Calculated properties

Crystal, Space group, Case, Method, Remark, Result
Cs2GeTe3O12, R-3m, -, r2SCAN meta-GGA, -, theoretical E_gap 1.34 eV
ZnMn₃Fe₈O₁₆, R3m, -, r2SCAN+U, -, bulk modulus B 175 GPa
Nb2GaC, R3m, -, r2SCAN meta-GGA, -, intensity reflection coefficient at 450 nm 47 %; intensity reflection coefficient at 550 nm 50 %; intensity reflection coefficient at 633 nm 50 %; intensity reflection coefficient at 650 nm 50 %
Ga₃AlN₃As, Pm, +1.2% isotropic strain within the (001) plane, r2SCAN meta-GGA, -, mean atomic volume 13.7 A^3/atom
AlAmTeO₆, P-31c, -, r2SCAN meta-GGA, -, electron effective mass 20.00 m0
InSnSiN₃, Cc, -, r2SCAN+rVV10, -, magnetization M 0.00 μB per atom
Li₃SbSe₂Te₂, Cmm2, -, GAM, -, lowest zone-center optical phonon frequency (negative if imaginary) 39.04 1/cm
La₂Ru₄GeSb₃, P-4m2, at the lattice parameters of La₂Ni₄GeSb₃, revTPSS, doubtful, density of states N(E) averaged over approximately EF ± 0.2 eV 0.656 states/eV per atom
ZnIn₅Se₈, F-43m, -, r2SCAN+rVV10, -, optical absorption per unit volume of a small spherical particle in water between 400 and 700 nm 3.0 μm²/μm³; optical absorption per unit volume of a small spherical particle in water between 700 and 1350 nm 7.0 μm²/μm³
In₂Al₄P₃Sb₃, P3m1, -, r2SCAN meta-GGA, doubtful: the gap is so narrow that the bands may be crossed or inverted, "theoretical direct gap Eg,dir 0.046 eV"
SrRhIn2Al2, Pmma, -, r2SCAN meta-GGA, -, Sr 4d partial density of states at the Fermi level per eV per Sr atom 0.22; Rh 4d partial density of states at the Fermi level per eV per Rh atom 0.18; In 5s partial density of states at the Fermi level per eV per In atom 0.017; In 5p partial density of states at the Fermi level per eV per In atom 0.24; Al 3p partial density of states at the Fermi level per eV per Al atom 0.15
VCoNiIr, Pmmm, -, r2SCAN meta-GGA, -, E_f -0.30 eV atom⁻¹
Ir2S3, R-3c, -, r2SCAN meta-GGA, -, energy separation between the two highest valence bands 0.05 eV
Pd₁₂InSn₃, P4/mmm, -, r2SCAN meta-GGA, -, optical absorption per unit volume of a small spherical particle in water between 400 and 700 nm 14 μm²/μm³; optical absorption per unit volume of a small spherical particle in water between 700 and 1350 nm 2.7 μm²/μm³
La4OS4Cl2, Cmc21, -, r2SCAN meta-GGA, -, energy separation between the two highest valence bands 0.00 eV
SnNbCl₆, C2/m, -, r2SCAN+rVV10 shifted to the HSE06 gap, -, refractive index in the long-wavelength limit 2.39; electronic dielectric constant 5.71; index of refraction n for 589 nm light 1.96; birefringence in the long-wavelength limit 0.789; optical birefringence at 589 nm 0.432; direct absorption edge (α = 1 μm⁻¹) 1.26 eV